{"formula": "tetragonal Zn4Rh2Pr", "sg": "No. 136", "xc": "r2SCAN meta-GGA", "remark": "4f moments left out", "net magnetic moment [μB/formula unit]": 0.00}